DFT results

Within r²SCAN with HSE06 band edges, a substitutional Mg impurity at the Na site in Na3AsS3 (P213, no. 198) (position 4a, x/a = 0.82, y/b = 0.82, z/c = 0.82) (remark: further charges may be stable) is found to have a luminescence band width at room temperature for capture of a hole by the defect with charge -1 of 0.46 eV. A substitutional Mn impurity at the Cu site in Al2CuAgTe4 (I-4, no. 82) was studied in r²SCAN+rVV10 with HSE06 band edges, where its luminescence band width at room temperature for capture of a hole by the defect with charge 0 equals 0.20 eV. Within r²SCAN with HSE06 band edges, a substitutional N impurity at the As site in RuVAs (F-43m, no. 216) (remark: further charges may be stable) is found to have a PL band width W(300 K) for electron capture by the +2 state of 0.20 eV. O on As's site in CaAl2Si2-type BaMg2As2 (P-3m1) was studied in r²SCAN+rVV10 with HSE06 band edges, where its luminescence band width at room temperature for capture of a hole by the defect with charge 0 equals 0.31 eV. Mo vacancy in W2MoSe6 (P-6m2) was studied in r²SCAN+rVV10 with HSE06 band edges, where its luminescence band width at room temperature for capture of a hole by the defect with charge -2 equals 0.16 eV. Within r²SCAN with HSE06 band edges, F on Se's site in CdZn7Se8 (F-43m) (site 16e at 0.87 0.87 0.87) is found to have a luminescence band width at room temperature for capture of a hole by the defect with charge -1 of 0.39 eV. N on O's site in LiNbO3-type ZnTiO3 (R3c) was studied in r²SCAN with HSE06 band edges, where its PL band width W(300 K) for electron capture by the 0 state equals 0.64 eV. Within HSE06 hybrid DFT, a substitutional Hf impurity at the Li site in ferroelectric NbLiO3 is found to have a luminescence band width at room temperature for capture of a hole by the defect with charge +2 of 0.47 eV. Within r²SCAN with HSE06 band edges, F vacancy in SrCuSeF (P4/nmm) is found to have a luminescence band width at room temperature for capture of a hole by the defect with charge 0 of 0.44 eV. Within r²SCAN with HSE06 band edges, a N vacancy defect in TaMg2N3 (C2/m, no. 12) (on the 8j site with fractional coordinates 0.25, 0.17, 0.27) (remark: further charges may be stable) is found to have a luminescence band width at room temperature for capture of a hole by the defect with charge +2 of 0.48 eV. Mg vacancy in MgZnSe2 (Pmc21) was studied in r²SCAN+rVV10 with HSE06 band edges, where its PL band width W(300 K) for electron capture by the -1 state equals 0.36 eV. A substitutional F impurity at the O site in Li4SeO5 (C2/c, no. 15) (crystallographic site 8f, atomic coordinates (0.18, 0.33, 0.66)) was studied in r²SCAN with HSE06 band edges, where its luminescence band width at room temperature for capture of a hole by the defect with charge 0 equals 0.88 eV. A substitutional F impurity at the Te site in ordered CdTe0.5Se0.25S0.25 (I-42m, no. 121) was studied in r²SCAN+rVV10 with HSE06 band edges, where its luminescence band width at room temperature for capture of a hole by the defect with charge -1 equals 0.37 eV. Within r²SCAN with HSE06 band edges, a Cl vacancy defect in BaCl2·H2O (Pnma, no. 62) (on the 4c site with fractional coordinates (0.4, 0.25, 0.38)) is found to have a luminescence band width at room temperature for capture of a hole by the defect with charge 0 of 0.57 eV. Within r²SCAN with HSE06 band edges, a substitutional Cr impurity at the Ta site in orthorhombic TaBiO4 is found to have a PL band width W(300 K) for electron capture by the -1 state of 0.72 eV. A substitutional Pt impurity at the Al site in AlN was studied in DD-RSH-CAM, where its luminescence band width at room temperature for capture of a hole by the defect with charge -1 equals 0.54 eV. Within HSE06 hybrid DFT, a substitutional vanadium impurity at the Si site in α-Si3N4 (on the 6c site with fractional coordinates (0.08, 0.51, 0)) is found to have a PL band width W(300 K) for electron capture by the 0 state of 0.71 eV. A substitutional Cl impurity at the O site in BiO4N (Pcca, no. 54) (on the 4c site with fractional coordinates (0, 0.51, 0.25)) was studied in r²SCAN+rVV10 with HSE06 band edges (remark: further charges may be stable), where its luminescence band width at room temperature for capture of a hole by the defect with charge -1 equals 0.67 eV. Nd vacancy in RbNdMo2O8 (Pbcn) was studied in r²SCAN with HSE06 band edges (remark: further charges may be stable), where its PL band width W(300 K) for electron capture by the -2 state equals 0.80 eV. Sb on Mg's site in Mg4Sb2O9 (P-3c1) (site 4d at 1/3 2/3 0.02) was studied in r²SCAN with HSE06 band edges (remark: further charges may be stable), where its luminescence band width at room temperature for capture of a hole by the defect with charge +1 equals 0.63 eV. Al on Ti's site in orthorhombic Y2TiO5 (Pnma) was studied in r²SCAN with HSE06 band edges, where its PL band width W(300 K) for electron capture by the 0 state equals 0.72 eV. The N self-interstitial in WScN3 (R3c, no. 161) was studied in r²SCAN with HSE06 band edges (remark: further charges may be stable), where its luminescence band width at room temperature for capture of a hole by the defect with charge +1 equals 0.52 eV. A Zn antisite on the N site in ZnSr2N2 (I4/mmm, no. 139) was studied in r²SCAN with HSE06 band edges, where its luminescence band width at room temperature for capture of a hole by the defect with charge 0 equals 0.36 eV. A Sn antisite on the Se site in SnSiSe3 (P21/c, no. 14) (at (0.51, 0.72, 0.81) on a 4e lattice site) was studied in r²SCAN+rVV10 with HSE06 band edges, where its PL band width W(300 K) for electron capture by the 0 state equals 0.32 eV.